DFT results

r2SCAN+U+rVV10 gives LiNiBr₄ (P2₁/c, monoclinic) an atomic volume of 23 Å³/atom.
DFT (r2SCAN) predicts that Sr2NiRh3Sn4 (P-4m2) has a Sr-site V_zz of 1.62 ×10²¹ V/m², a Sr-site field-gradient asymmetry parameter of 0.32, an absolute value of the nuclear quadrupole coupling constant of strontium of 11.9 MHz, a maximum strontium nuclear quadrupole resonance (NQR) frequency of 1.97 MHz, a Ni-site V_zz of 0.75 ×10²¹ V/m² and a Ni-site field-gradient asymmetry parameter of 0.00.
DFT (r2SCAN) gives the (010) surface of orthorhombic CaHfO3 (Pnma) (ending in O over Hf, from the bulk band edges) a surface electron affinity of 1.3 eV.
r2SCAN+U and HSE06 predicts that Mn₃CrO₈ (P6₃mc, hexagonal) has an elastic stiffness constant C11 of 304 GPa, an elastic stiffness constant C12 of 104 GPa, an elastic stiffness constant C13 of 93.3 GPa, an elastic stiffness constant C33 of 228 GPa and an elastic stiffness constant C44 of 60.1 GPa.
DFT (r2SCAN) predicts that Mg3CdTe4 (P-43m) has an ε_∞ (r2SCAN) of 5.49.
DFT (r2SCAN) gives LaAu2O4 (C2/c) a mean on-site interatomic force constant (IFC) for La of 151 N/m, a mean on-site interatomic force constant (IFC) for Au of 326 N/m and a mean on-site interatomic force constant (IFC) for O of 162 N/m.
r2SCAN+rVV10 gives Al₀.₇Sr₀.₃O₁.₃₅ glass (remark: a learned potential made the glass) a site-averaged Al Born charge of 2.57 e, a site-averaged O Born charge of -1.87 e and a site-averaged Sr Born charge of 2.42 e.
DFT (r2SCAN) gives CsGdP₄O₁₂ (P2₁/c, monoclinic) a phonon contribution to the Helmholtz free energy (T = 50 K) of 93 meV/atom, a phonon contribution to the Helmholtz free energy (T = 100 K) of 92 meV/atom, a phonon contribution to the Helmholtz free energy (T = 200 K) of 83 meV/atom, a phonon contribution to the Helmholtz free energy (T = 298 K) of 67 meV/atom, a phonon contribution to the Helmholtz free energy (T = 600 K) of -10 meV/atom and a phonon contribution to the Helmholtz free energy (T = 1000 K) of -164 meV/atom.
r2SCAN+SOC predicts that hole carriers in CaIn₂O₄ (Pnma, orthorhombic) has a Seebeck coefficient at 600 K and a carrier concentration of 1e+18 cm⁻³ of 844 μV/K, a Seebeck coefficient at 600 K and a carrier concentration of 1e+19 cm⁻³ of 646 μV/K, a Seebeck coefficient at 600 K and a carrier concentration of 1e+20 cm⁻³ of 447 μV/K and a Seebeck coefficient at 600 K and a carrier concentration of 1e+21 cm⁻³ of 249 μV/K.
r2SCAN with HSE06 band edges gives Te replacing Bi (TeBi) in half-Heusler YPdBi (F4̄3m, cubic) a charge-state transition level (1+/0) referenced to the VBM of 0.28 eV and a charge-state transition level (1+/0) under the CBM of 0.02 eV.
DFT (r2SCAN) predicts that MgO (Fm3̄m, cubic) has a vibrational frequency with the highest IR intensity of 399 1/cm, an IR intensity of the most intense mode of 1187 km/mol, a total IR intensity of 1187 km/mol and a largest ω_LO among the polar modes of 719 1/cm. Experiment gives it a zone-centre LO phonon of 718 cm⁻¹ (NaCl type).
r2SCAN+rVV10 shifted to the HSE06 gap gives RbBa4Sb3O (I4/mcm) a calculated absorption edge offset above E_g of 0.47 eV, a direct-transition absorption onset at α = 10 × 10⁴ cm⁻¹ of 2.43 eV, a direct absorption coefficient at 589 nm of 2.2 per μm and an ideal solar conversion efficiency of a 0.5 micron thick PV cell without phonon-assisted absorption of 19.9 %.
DFT (LDA) gives MgPbSnSe₃ (P3m1, trigonal) (constrained to the MgPbSnS₃ lattice) a density of states within about 0.2 eV of the Fermi energy of 0.062 states/eV per atom.
DFT (r2SCAN) gives Ca₂Au₂Ga (Immm, orthorhombic) an elastic stiffness constant C44 of 20.8 GPa, an elastic stiffness constant C55 of 22.9 GPa and an elastic stiffness constant C66 of 40.4 GPa.
DFT (r2SCAN) gives La₂Ga₆Sn (P3̄m1, trigonal) a formation energy of -0.5 eV per atom.
r2SCAN+rVV10 predicts that amorphous Ge16Se57S27 (remark: a learned potential made the glass) has a high-frequency dielectric constant ε_∞ of 5.87 and an ε_s of 7.27.